Computed values

Calculations on Co2 In1 N1 Ru1 (P4/mmm, tetragonal) with r²SCAN yield an EFG Vzz (N) of -1.01 ×10²¹ V/m², a η of the EFG at N of 0.00, a magnitude of the N quadrupole coupling constant of 0.498 MHz and a max. NQR freq. (N) of 0.373 MHz.
Calculations on Ni4 Pd5 (Immm, orthorhombic) with r²SCAN yield an EFG Vzz (Ni) of 1.52 ×10²¹ V/m², a η of the EFG at Ni of 0.16, a magnitude of the Ni quadrupole coupling constant of 5.97 MHz and a max. NQR freq. (Ni) of 3.00 MHz.
Calculations on Fe1 Ge2 Zr2 (P4/mbm, tetragonal) with r²SCAN yield an EFG Vzz (Ge) of 7.15 ×10²¹ V/m², a η of the EFG at Ge of 0.89, a magnitude of the Ge quadrupole coupling constant of 33.9 MHz and a max. NQR freq. (Ge) of 5.26 MHz.
Calculations on IrInGa2 (Cmcm) with r²SCAN yield an EFG Vzz (In) of -24.2 ×10²¹ V/m², a η of the EFG at In of 0.88, a magnitude of the In quadrupole coupling constant of 451 MHz, a max. NQR freq. (In) of 70.3 MHz, an EFG Vzz (Ga) of 5.54 ×10²¹ V/m² and a η of the EFG at Ga of 0.88.
With r²SCAN, we obtain for ScAlSi (Pnma) an EFG Vzz (Sc) of -1.23 ×10²¹ V/m², a η of the EFG at Sc of 0.05, a magnitude of the Sc quadrupole coupling constant of 6.55 MHz, a max. NQR freq. (Sc) of 1.40 MHz, an EFG Vzz (Al) of 1.00 ×10²¹ V/m² and a η of the EFG at Al of 0.64.
With r²SCAN, we obtain for Eu2 La1 Rh1 (Cmcm, orthorhombic) an EFG Vzz (La) of -2.73 ×10²¹ V/m², a η of the EFG at La of 0.28, a magnitude of the La quadrupole coupling constant of 13.6 MHz, a max. NQR freq. (La) of 2.89 MHz, an EFG Vzz (Eu) of 6.00 ×10²¹ V/m² and a η of the EFG at Eu of 0.24.
With r2SCAN+U, we obtain for Co3 Mg2 O8 (P-1, triclinic) an EFG Vzz (Mg) of -0.86 ×10²¹ V/m², a η of the EFG at Mg of 0.18, a magnitude of the Mg quadrupole coupling constant of 4.12 MHz and a max. NQR freq. (Mg) of 1.23 MHz.
Calculations on Fr1 O1 Tl1 (C2/m, monoclinic) with r2SCAN+rVV10 yield an EFG Vzz (Fr) of 10.7 ×10²¹ V/m², a η of the EFG at Fr of 0.81, an EFG Vzz (Tl) of -32.8 ×10²¹ V/m², a η of the EFG at Tl of 0.34, an EFG Vzz (O) of -2.39 ×10²¹ V/m² and a η of the EFG at O of 0.43.
Calculations on Cl4 Cu1 Hg1 Rb1 (P2₁/m, monoclinic) with r2SCAN+rVV10 yield an EFG Vzz (Rb) of -1.51 ×10²¹ V/m², a η of the EFG at Rb of 0.94, a magnitude of the Rb quadrupole coupling constant of 4.89 MHz, a max. NQR freq. (Rb) of 2.78 MHz, an EFG Vzz (Cu) of 8.74 ×10²¹ V/m² and a η of the EFG at Cu of 0.40.
With r²SCAN, we obtain for V1 Zn3 Zr4 (P4/mmm, tetragonal) an EFG Vzz (V) of 2.37 ×10²¹ V/m², a η of the EFG at V of 0.00, a magnitude of the V quadrupole coupling constant of 2.98 MHz and a max. NQR freq. (V) of 0.638 MHz.
With r²SCAN, we obtain for HfTi2Ni2Pd2As4 (Pm) an EFG Vzz (Hf) of 10.9 ×10²¹ V/m², a η of the EFG at Hf of 0.62, a magnitude of the Hf quadrupole coupling constant of 890 MHz and a max. NQR freq. (Hf) of 183 MHz.
With r²SCAN, we obtain for Ga2 Nb1 Ti1 (Amm2, orthorhombic) an EFG Vzz (Ti) of 0.79 ×10²¹ V/m², a η of the EFG at Ti of 0.53, a magnitude of the Ti quadrupole coupling constant of 4.70 MHz, a max. NQR freq. (Ti) of 0.978 MHz, an EFG Vzz (Nb) of 2.34 ×10²¹ V/m² and a η of the EFG at Nb of 0.21.
Calculations on Cs2Au2ZrTe4 (C222) with r2SCAN+rVV10 yield an EFG Vzz (Cs) of -3.77 ×10²¹ V/m², a η of the EFG at Cs of 0.09, a magnitude of the Cs quadrupole coupling constant of 0.312 MHz, a max. NQR freq. (Cs) of 0.067 MHz, an EFG Vzz (Zr) of 1.17 ×10²¹ V/m² and a η of the EFG at Zr of 0.09.
With r²SCAN, we obtain for Nb3Ru3Ge2Si (P31m) an EFG Vzz (Si) of -2.51 ×10²¹ V/m² and a η of the EFG at Si of 0.00.
Calculations on Hf1 N6 Sc3 Ti2 (C2/m, monoclinic) with r²SCAN yield an EFG Vzz (Hf) of 0.70 ×10²¹ V/m², a η of the EFG at Hf of 0.64, a magnitude of the Hf quadrupole coupling constant of 57.4 MHz, a max. NQR freq. (Hf) of 11.8 MHz, an EFG Vzz (Ti) of -0.50 ×10²¹ V/m² and a η of the EFG at Ti of 0.23.
With r²SCAN, we obtain for Li1 Mg4 O12 V3 (I-42d, tetragonal) an EFG Vzz (Li) of 0.086 ×10²¹ V/m², a η of the EFG at Li of 0.00, a magnitude of the Li quadrupole coupling constant of 0.084 MHz and a max. NQR freq. (Li) of 0.042 MHz.
Calculations on Al2 Ba3 Ge1 Sn1 (Imm2, orthorhombic) with r²SCAN yield an EFG Vzz (Sn) of -4.42 ×10²¹ V/m², a η of the EFG at Sn of 0.56, an EFG Vzz (Ge) of 3.84 ×10²¹ V/m², a η of the EFG at Ge of 0.67, a magnitude of the Ge quadrupole coupling constant of 18.2 MHz and a max. NQR freq. (Ge) of 2.92 MHz.
With r2SCAN+U, we obtain for Mo1 O6 Sc1 Sn1 (P4₂nm, tetragonal) an EFG Vzz (Mo) of 7.96 ×10²¹ V/m², a η of the EFG at Mo of 0.77, a magnitude of the Mo quadrupole coupling constant of 4.23 MHz and a max. NQR freq. (Mo) of 1.16 MHz.
Calculations on Li2ZnGe (P63/mmc) with r²SCAN yield an EFG Vzz (Li) of -0.02 ×10²¹ V/m², an EFG Vzz (Zn) of 10.3 ×10²¹ V/m², a η of the EFG at Zn of 0.00, a magnitude of the Zn quadrupole coupling constant of 30.5 MHz, a max. NQR freq. (Zn) of 9.14 MHz and an EFG Vzz (Ge) of -0.53 ×10²¹ V/m².
Calculations on Br3 Cd1 Cl1 Rb2 (Immm, orthorhombic) with r2SCAN+rVV10 yield an EFG Vzz (Cl) of 11.2 ×10²¹ V/m², a η of the EFG at Cl of 0.16, a magnitude of the Cl quadrupole coupling constant of 22.1 MHz and a max. NQR freq. (Cl) of 11.1 MHz.
Calculations on In1 Ir2 Sb1 Ta2 (I-42d, tetragonal) with r²SCAN yield an EFG Vzz (Ta) of 6.76 ×10²¹ V/m², a η of the EFG at Ta of 0.96, a magnitude of the Ta quadrupole coupling constant of 519 MHz, a max. NQR freq. (Ta) of 100 MHz, an EFG Vzz (In) of -0.86 ×10²¹ V/m² and a η of the EFG at In of 0.00.
With r²SCAN, we obtain for Pt3 Zr1 (P6₃/mmc, hexagonal) an EFG Vzz (Zr) of -3.16 ×10²¹ V/m², a η of the EFG at Zr of 0.00, a magnitude of the Zr quadrupole coupling constant of 13.5 MHz and a max. NQR freq. (Zr) of 4.04 MHz.
Calculations on Rh9 V2 W1 (P4/mmm, tetragonal) with r²SCAN yield an EFG Vzz (V) of 0.06 ×10²¹ V/m², a η of the EFG at V of 0.00, a magnitude of the V quadrupole coupling constant of 0.080 MHz, a max. NQR freq. (V) of 0.017 MHz, an EFG Vzz (W) of -1.09 ×10²¹ V/m² and a η of the EFG at W of 0.00.
Calculations on K4Mg2PbSn (Amm2) with r²SCAN yield an EFG Vzz (Sn) of 2.24 ×10²¹ V/m² and a η of the EFG at Sn of 0.64.
With r2SCAN+rVV10, we obtain for C₁₁H₉ClN₂ (P-1, triclinic) an EFG Vzz (Cl) of 34.3 ×10²¹ V/m², a η of the EFG at Cl of 0.10, a magnitude of the Cl quadrupole coupling constant of 67.7 MHz and a max. NQR freq. (Cl) of 33.9 MHz.
Calculations on AlRhO4 (I41md) with r²SCAN yield an EFG Vzz (Al) of 0.72 ×10²¹ V/m², a η of the EFG at Al of 0.04, a magnitude of the Al quadrupole coupling constant of 2.56 MHz, a max. NQR freq. (Al) of 0.769 MHz, an EFG Vzz (Rh) of 15.1 ×10²¹ V/m² and a η of the EFG at Rh of 0.28.
With r²SCAN, we obtain for Ag1 S3 Sn1 Y1 (Pnma, orthorhombic) an EFG Vzz (Ag) of -16.7 ×10²¹ V/m², a η of the EFG at Ag of 0.19, an EFG Vzz (Y) of 7.57 ×10²¹ V/m², a η of the EFG at Y of 0.75, an EFG Vzz (Sn) of -14.8 ×10²¹ V/m² and a η of the EFG at Sn of 0.36.
Calculations on quadruple perovskite CaCu₃Fe₄O₁₂ (Im-3, cubic) with r2SCAN+U yield an EFG Vzz (Ca) of -0.30 ×10²¹ V/m², a η of the EFG at Ca of 0.00, a magnitude of the Ca quadrupole coupling constant of 0.300 MHz, a max. NQR freq. (Ca) of 0.064 MHz, an EFG Vzz (Cu) of -13.0 ×10²¹ V/m² and a η of the EFG at Cu of 0.19.
Calculations on Al1 Ta3 V8 (R3m, rhombohedral) with r²SCAN yield an EFG Vzz (Al) of 0.17 ×10²¹ V/m², a η of the EFG at Al of 0.00, a magnitude of the Al quadrupole coupling constant of 0.609 MHz and a max. NQR freq. (Al) of 0.183 MHz.
With r²SCAN, we obtain for Al1 Pd1 Zn1 (I4mm, tetragonal) an EFG Vzz (Pd) of -4.36 ×10²¹ V/m², a η of the EFG at Pd of 0.00, a magnitude of the Pd quadrupole coupling constant of 69.5 MHz, a max. NQR freq. (Pd) of 20.9 MHz, an EFG Vzz (Zn) of -2.71 ×10²¹ V/m² and a η of the EFG at Zn of 0.00.
With r²SCAN, we obtain for Pd1 Pt2 Si2 Y1 (P-3m1, trigonal) an EFG Vzz (Y) of -1.65 ×10²¹ V/m², a η of the EFG at Y of 0.00, an EFG Vzz (Pd) of 1.85 ×10²¹ V/m², a η of the EFG at Pd of 0.00, a magnitude of the Pd quadrupole coupling constant of 29.5 MHz and a max. NQR freq. (Pd) of 8.84 MHz.
Calculations on Cl6 Sc1 Tl1 V1 (P-31c, trigonal) with r2SCAN+U+rVV10 yield an EFG Vzz (V) of 0.041 ×10²¹ V/m², a η of the EFG at V of 0.00, a magnitude of the V quadrupole coupling constant of 0.052 MHz, a max. NQR freq. (V) of 0.011 MHz, an EFG Vzz (Cl) of -6.22 ×10²¹ V/m² and a η of the EFG at Cl of 0.08.